DFT results

We ran a model fitted to full electron-phonon transport (PBEsol, on bands fitted to HSE06's, with spin-orbit coupling) on chalcopyrite zinc silicon phosphide (No. 122) and found that its peak directionally averaged thermoelectric power factor for holes, predicted by a model fit to full matrix elements is 20 μW/(cm K²).
When Cu2Sn2As2PSb (No. 1) is calculated with PET-OMat-S (machine-learned potential), the compression modulus is 58 GPa.
When Li vacancy in Cs2LiAl3F12 (R-3m) (in the growth that favours it most) is calculated with r2SCAN with HSE06 band edges (remark: further charges may be stable), the formation energy at the VBM for charge state +1 is 2.09 eV, the formation energy at the VBM for charge state 0 is 1.16 eV and the formation energy at the VBM for charge state -1 is 4.29 eV.
When Chevrel-phase SrMo6S8 is calculated with r2SCAN, the perceptual lightness L* is 72, the CIELAB a* is -5, the CIE b* is 4 and the CIE 1976 a,b chroma is 7.
We ran r2SCAN+rVV10 on Rb2KCl3 (No. 71) and found that its principal EFG component Vzz at the Rb site is 0.62 ×10²¹ V/m², its asymmetry parameter η of the Rb EFG tensor is 0.23, its Rb quadrupolar coupling magnitude is 2.01 MHz, its highest Rb NQR frequency is 1.01 MHz, its principal EFG component Vzz at the K site is -0.52 ×10²¹ V/m² and its asymmetry parameter η of the K EFG tensor is 0.90.
We ran r2SCAN on NaBa3BiO6 (No. 167) and found that its maximum polar-mode LO frequency ωLO is 552 cm-1.
When MgZnSi2O6 (No. 23) is calculated with PBEsol, the conduction-band effective mass is 0.49 m_e.
We ran SG4 on MgScBi (P4/nmm) and found that its compression modulus is 48 GPa.
We ran r2SCAN on Y2PSe (No. 166) and found that its compression modulus is 86 GPa.
When the (001) surface of Mn11As4Te5 (Cmme) is calculated with r2SCAN+rVV10, the surface ionization potential (IP) is 5.08 eV.
We ran r2SCAN+rVV10 on 3R-niobium diselenide (No. 160) and found that its nearest-neighbour Nb–Se distance is 2.61 angstrom.
When negative charge carriers (e⁻) in Sc6TeO12 (No. 148) is calculated with HSE06 + SOC, the (S²σ/τ)_max at room temperature is 5.7 ×10¹⁰ W/(m K² s), the (S²σ/τ)_max at T = 600 K is 11 ×10¹⁰ W/(m K² s) and the (S²σ/τ)_max at T = 900 K is 12 ×10¹⁰ W/(m K² s).
When Zr6VAs2 (No. 189) is calculated with r2SCAN, the As 4p orbital occupancy per atom is 3.8 and the centre of gravity of the occupied As 4p states with respect to the Fermi energy is -3.86 eV.
When SrLaCo2Si2 (No. 99) is calculated with r2SCAN, the principal EFG component Vzz at the Sr site is -4.49 ×10²¹ V/m², the asymmetry parameter η of the Sr EFG tensor is 0.00, the Sr quadrupolar coupling magnitude is 33.1 MHz, the highest Sr NQR frequency is 5.52 MHz, the principal EFG component Vzz at the La site is -8.06 ×10²¹ V/m² and the asymmetry parameter η of the La EFG tensor is 0.00.
When Cu5Al (Amm2) is calculated with r2SCAN, the unscreened plasma frequency is 6.75 eV, the root-mean-square Fermi velocity is 8.97 ×10⁵ m/s, the interconnect figure of merit ρλ is 10.4 ×10⁻¹⁶ Ω m², the ħω_p,min is 5.76 eV, the ωp,max is 7.80 eV and the ρ × λ (best axis) is 7.84 ×10⁻¹⁶ Ω m².
When AgNiSn (No. 216) is calculated with PBEsol, the formation energy from the elements is -0.03 eV atom⁻¹.
We ran r2SCAN on Sc6IrCu5 (No. 65) and found that its interband part of Im ε(ω) at a photon energy of 3 eV is 8.1 and its interband part of Im ε(ω) at a photon energy of 5 eV is 10.
We ran r2SCAN on ErAu3 (Pmmn) and found that its perceptual lightness L* is 82, its CIELAB a* is 0.00, its CIE b* is 12 and its CIE 1976 a,b chroma is 12.
We ran r2SCAN+rVV10 on HfTi2O6 (102) (No. 141) and found that its surface formation energy is 1.07 J/m^2.
When antisite selenium on the tellurium sublattice (Se_Te) in Ag2Al2Te3Se (No. 5) (4c site at fractional coordinates (0.25, 0.73, 0.73), growth optimized for forming this defect) is calculated with r2SCAN+rVV10 with HSE06 band edges, the formation energy at the VBM for charge state 0 is 0.11 eV.
We ran r2SCAN+U on Mg2FeAsO6 (No. 146) (300 K) and found that its upper cut-off frequency enclosing 50% of the integrated spectral thermal conductivity κ(ω) is 96 cm-1 and its upper cut-off frequency enclosing 90% of the integrated spectral thermal conductivity κ(ω) is 189 cm-1.
When Sr2As6O11 (No. 1) is calculated with r2SCAN (remark: signs depend on the cell's orientation), the r23 (electronic contribution) is -0.53 pm/V, the r32 (electronic contribution) is -0.41 pm/V, the r42 (electronic contribution) is -0.61 pm/V, the r33 (electronic contribution) is -0.18 pm/V, the r22 (electronic contribution) is -0.38 pm/V and the r61 (electronic contribution) is -0.08 pm/V.
When CdRh2Zn (No. 225) is calculated with r2SCAN, the calculated band gap is 0.00 eV.
We ran r2SCAN on Pd5Pt (No. 123) (lattice fixed to that of Pd5Ni) and found that its lowest ω_opt(Γ) (< 0 if imaginary) is 71.91 cm-1.
When LiBaAlF6 (No. 14) is calculated with r2SCAN, the second-order elastic constant C11 is 106 GPa, the second-order elastic constant C12 is 44.7 GPa, the second-order elastic constant C13 is 54.9 GPa, the second-order elastic constant C22 is 43.9 GPa, the second-order elastic constant C23 is 16.0 GPa and the second-order elastic constant C33 is 88.1 GPa.
We ran r2SCAN on Ta3CoRu2 (Cmmm) and found that its formation energy from the elements is -0.30 eV atom⁻¹.
We ran r2SCAN on Sc2S (No. 164) (lattice fixed to that of Sc2Se) and found that its phonon contribution to the basal-plane electrical resistivity at room temperature is 70.51 micro-ohm cm, its c-axis electron-phonon resistivity at room temperature is 59.45 micro-ohm cm, its λ is 0.523 and its electron mean free path at room temperature is 2.513 nm.
When La2SF4 (No. 166) is calculated with r2SCAN, the modulus of rigidity is 45.0 GPa, the Young's modulus (Y) is 118 GPa, the Poisson coefficient is 0.31, the density ρ is 5.65 g cm⁻³, the bulk modulus is 102 GPa and the A^U is 0.49.
When Ca3Se2Te (P-3m1) is calculated with PBEsol, the formation energy from the elements is -1.90 eV atom⁻¹.
When RbYbInTe3 (No. 63) is calculated with r2SCAN+rVV10, the net magnetization is 0.02 μB per atom.
We ran r2SCAN on ScHf3Ge4 (No. 6) and found that its dNN(Ge–Ge) is 2.65 angstrom, its nearest-neighbour Sc–Ge distance is 2.69 angstrom and its nearest-neighbour Hf–Ge distance is 2.71 angstrom.
When a Ni3B/3C-SiC (001) Schottky junction is calculated with r2SCAN with HSE06 band edges (remark: this method failed its lab check), the electron injection barrier is 0.58 eV and the hole injection barrier is 1.64 eV.